Simulation summary

With r2SCAN meta-GGA, we obtain for hexagonal Hf5Ga3B (space group P63/mcm) a DOS at the Fermi level (SOC included) of 0.53 per eV per atom.
With r2SCAN meta-GGA, we obtain for tetragonal MnIr2Al3 (space group P4/mmm) a DOS at the Fermi level (SOC included) of 0.24 per eV per atom and a cohesive energy with SOC of 5.23 eV per atom.
With r2SCAN meta-GGA, we obtain for tetragonal HfPd2Pt (space group I4/mmm) a DOS at the Fermi level (SOC included) of 0.36 per eV per atom.
Calculations on tetragonal YRhBi2 (space group I4/mmm) with r²SCAN+rVV10 yield a DOS at the Fermi level (SOC included) of 0.57 per eV per atom.
With r²SCAN+rVV10, we obtain for monoclinic Ag2AuAsTe4 (space group P2/m) a DOS at the Fermi level (SOC included) of 0.24 per eV per atom.
Calculations on monoclinic AgSbTeSe (space group Cm) with r²SCAN+rVV10 yield a DOS at the Fermi level (SOC included) of 0.02 per eV per atom.
With r2SCAN meta-GGA, we obtain for tetragonal SrAg3Au (space group I4mm) a DOS at the Fermi level (SOC included) of 0.40 per eV per atom.
With r2SCAN meta-GGA, we obtain for cubic MgTiPdPt (space group F-43m) a DOS at the Fermi level (SOC included) of 0.72 per eV per atom.